Computed values

## tetragonal AgGe$_4$Te$_5$ (#139)
r2SCAN+rVV10 results
ρλ along the worst axis: 25.1 ×10⁻¹⁶ Ω m²

## ZnTiSb2O6 (P1)
DFT (r2SCAN) results
elastic tensor component C$_{44}$: 37.9 GPa
elastic tensor component C$_{55}$: 36.9 GPa
elastic tensor component C$_{66}$: 19.1 GPa
elastic tensor component C$_{14}$: 11.9 GPa
elastic tensor component C$_{15}$: -21.4 GPa
elastic tensor component C$_{16}$: 19.7 GPa

## triclinic TaCsSiS$_5$ (#2)
r2SCAN+rVV10 results
energy above hull (E$_{hull}$): 0.0 meV per atom
cohesive energy E$_c$: 4.83 eV atom⁻¹
D$_{calc}$: 4.10 g/cm³
formation energy E$_f$ calculated with spin–orbit coupling (SOC): -1.167 eV atom⁻¹

## triclinic CoOs(NH$_3$)$_6$(SCN)$_6$ (#2)
r2SCAN+rVV10 results
V$_{zz}$(Co): -1.03 ×10²¹ V/m²
η$_Q$(Co): 0.52
absolute value of eQV_zz/h at the cobalt nucleus: 10.5 MHz
highest pure quadrupole resonance frequency of cobalt: 2.18 MHz

## NbTi/amorphous SiO$_2$ interface
DFT (r2SCAN) results
remark: a learned potential made the glass
gate electrode EWF: 3.93 eV
vacuum WF of the gate electrode with the dielectric removed: 3.62 eV
ideal work of separation with unrelaxed surfaces: 2.97 J/m^2

## Cu2MnHfS4 (I-42m)
DFT (r2SCAN) results
bulk modulus B$_0$: 75 GPa

## hexagonal Bi$_2$SrO$_6$ (#193), (0001) surface, outermost layer half a layer of Sr, subsurface 3 O, from the bulk band edges
hybrid DFT (HSE06) results
E$_{vac}$ − E$_{VBM}$: 6.27 eV

## ZnC2O4·2H2O (C2/c)
r2SCAN+rVV10 results
pressure derivative of the band gap: -60.0 meV/GPa
calculated change in band gap per unit volumetric strain: 1.36 eV
calculated dE_g^dir/d ln V: 1.28 eV
K: 22.6 GPa

## orthorhombic Bi$_2$BaO$_5$ (#63)
HSE06 + spin-orbit coupling results
intrinsic Seebeck coefficient along the c axis at 300 K: -3 μV/K
intrinsic Seebeck coefficient along the c axis at 600 K: -5 μV/K
intrinsic Seebeck coefficient along the c axis at 900 K: -8 μV/K

## tetragonal MnBe$_7$Ag$_{16}$Ge$_8$S$_{32}$ (#82)
r2SCANh results
calculated bandgap energy: 2.47 eV

## Ni$_2$Si (210)–Hf (0001) interface
r2SCAN+rVV10 results
interface spacing: 2.00 angstrom

## calcite-type InBO$_3$ (#167), substitutional carbon impurity at the oxygen site
r2SCAN with HSE06 band edges results
remark: further charges may be stable
(0/−1) charge transition level above the VBM: 3.04 eV
(0/−1) charge transition level below the CBM: 1.67 eV

## orthorhombic Sn$_2$MgO$_3$ (#62), substitutional lithium impurity at the magnesium site, in the growth regime where the defect forms most readily
r2SCAN with HSE06 band edges results
formation energy (E$_F$ = E$_g$/2): -0.10 eV

## pyrite-type PtP2 (Pa-3), (110) surface, ending in P over Pt2P2, from the bulk band edges
DFT (r2SCAN) results
surface EA: 4.18 eV

## orthorhombic GaNa$_2$KO$_3$ (#62)
DFT (r2SCAN) results
conduction-band density-of-states effective mass: 0.39 m0
N$_C$ (300 K): 6.1e+18 cm^-3
CB1–CB2 separation: 1.63 eV
hole effective mass m$_p$*: 5.9 m0
hole density-of-states effective mass: 5.4 m0
valence-band effective DOS at 300 K: 3.1e+20 cm^-3

## non-crystalline HfO$_2$-ZrO$_2$-Ta$_2$O$_5$ (molar ratio 47.3:42.9:9.9)
r2SCAN+rVV10 results
remark: a learned potential made the glass
material density: 7.661 g/cm³
elastic modulus (E): 136.381 GPa
⟨CN_cation⟩: 6.378
bond length (mean): 2.096 angstrom
formation energy: -3.564 eV atom⁻¹